Ba2CuTeO6 (I4/mmm, no. 139) was studied in PBEsol, where its conventional cell volume (20 atoms) equals 266.4 Å³.
Pb2CuO2Cl2 (I4/mmm, no. 139) was studied in r2SCAN+rVV10, where its cell volume equals 250.7 Å³, its number of atoms in the cell equals 14 and its volume per atom equals 17.90 Å³.
ScZrZn17 (R3m, no. 160) was studied in r2SCAN, where its volume of the unit cell (hexagonal axes, 57 atoms) equals 842.5 Å³ and its volume per atom equals 14.78 Å³.
Sr2Cu3Ge (R-3m) was studied in MACE-MPA-0 (machine-learned potential), where its unit cell volume (hexagonal axes) equals 368.2 Å³ and its number of formula units Z equals 3.
GeSi3O8 (C2, no. 5) was studied in LDA, where its unit-cell volume (24 atoms) equals 328.3 Å³.
Ag2Te2O7 (Imma, no. 74) was studied in PBEsol, where its conventional cell volume equals 565.7 Å³ and its number of atoms in the cell equals 44.
Ba2Y3S6 (C2/m, no. 12) was studied in r2SCAN+rVV10, where its unit cell volume equals 603.2 Å³ and its number of atoms in the cell equals 22.
Zr6CoZn (Pm-3) was studied in PBEsol, where its cell volume V equals 153.5 Å³, its number of atoms in the cell equals 8 and its volume per atom equals 19.19 Å³.
Tl2MnCoI6 (P-3m1, no. 164) was studied in PET-OMat-S (machine-learned potential), where its unit cell volume (10 atoms) equals 379.1 Å³.
Within SevenNet-0 (machine-learned potential), TiMnO4 (P2/c, no. 13) (remark: not the ground state) is found to have a unit-cell volume (Z = 2) of 120.7 Å³.
Li2HgSiO4 (I-42m, no. 121) was studied in r2SCAN, where its conventional cell volume equals 177.1 Å³ and its number of atoms in the cell equals 16.
Within r2SCAN+rVV10, TlGeI3 (Pnma, no. 62) is found to have a cell volume V (Z = 4) of 717.4 Å³ and a volume per atom of 35.87 Å³.
Within HSE06, δ-NaAsSe2 is found to have a cell volume V of 1763 Å³ and a number of formula units Z of 16.
RbCrSnSe4 (P1, no. 1) was studied in PBEsol, where its unit-cell volume (Z = 1) equals 199.7 Å³.
In6N2As3Sb (P3m1, no. 156) was studied in PET-OMat-S (machine-learned potential), where its conventional cell volume (Z = 1) equals 309.4 Å³ and its volume per atom equals 25.78 Å³.
Within r2SCAN, fcc iron monohydride is found to have a cell volume V (Z = 4) of 54.56 Å³.
Within SevenNet-0 (machine-learned potential), Eu4GeSTe4 (I4mm) is found to have a conventional cell volume of 653.0 Å³ and a number of atoms in the cell of 20.
Within rev-vdW-DF2, ThGeTe4 (Cmc21, no. 36) is found to have a cell volume V of 796.6 Å³ and a number of formula units Z of 4.
Within LDA, SrAuSi (P-6m2, no. 187) is found to have a unit cell volume (Z = 1) of 70.02 Å³.
Within PBEsol, Pb2Th5O12 (I4/mmm) is found to have a unit cell volume (Z = 2) of 590.5 Å³.
Cd4SSe2Te (R3m, no. 160) was studied in HSE06, where its unit-cell volume (hexagonal axes) equals 709.6 Å³ and its number of formula units Z equals 3.
Within r2SCAN+rVV10, Tl2RuBr6 (C2/m) is found to have a unit-cell volume of 524.0 Å³ and a number of formula units Z of 2.
KSrNi2P2 (P-3m1, no. 164) was studied in r2SCAN, where its unit cell volume (Z = 1) equals 124.4 Å³.
SrMoS3 (Pm-3m, no. 221) was studied in r2SCAN+SOC, where its cell volume (5 atoms) equals 107.4 Å³.
Within Stillinger-Weber (force field), cinnabar CdTe (P3121) is found to have a conventional cell volume (Z = 3) of 192.3 Å³.
TaCu3 (Pm-3m, no. 221) was studied in SevenNet-l3i5 (machine-learned potential), where its cell volume V equals 54.61 Å³ and its number of atoms in the cell equals 4.
Within PBEsol, beta-Sn (I41/amd) is found to have a conventional cell volume of 107.5 Å³, a number of atoms in the cell of 4 and a volume per atom of 26.87 Å³.
Within PET-OMAD-S (machine-learned potential), Be2Cd4ZnHgSe8 (Cm, no. 8) is found to have a unit-cell volume of 778.5 Å³ and a number of formula units Z of 2.
NaBiCoCl6 (P-31c, no. 163) was studied in r2SCAN+U+rVV10, where its cell volume (Z = 2) equals 452.5 Å³.
Zr2TiSnO8 (Pmma) was studied in HSE06, where its unit cell volume (24 atoms) equals 287.7 Å³ and its volume per atom equals 11.99 Å³.
Within PBEsol, WFeCoSi (F-43m, no. 216) is found to have a unit cell volume of 190.1 Å³ and a number of formula units Z of 4.
MgLaRh4 (F-43m, no. 216) was studied in PET-OMAD-S (machine-learned potential), where its unit cell volume equals 412.7 Å³ and its number of formula units Z equals 4.